First-principles data

Within r2SCAN+U, BiFe2InO6 (R3, rhombohedral) is found to have a shear modulus of 69.2 GPa, a Young's modulus (Y) of 181 GPa, a Poisson's ratio ν of 0.31, a theoretical density of 7.43 g cm⁻³, a modulus of hydrostatic compression of 152 GPa and an A_U of 0.26.
Zr2CoP (Amm2) was studied in r2SCAN, where its elastic tensor component C11 equals 224 GPa, its elastic tensor component C12 equals 129 GPa, its elastic tensor component C13 equals 88.7 GPa, its elastic tensor component C22 equals 227 GPa, its elastic tensor component C23 equals 86.8 GPa and its elastic tensor component C33 equals 273 GPa.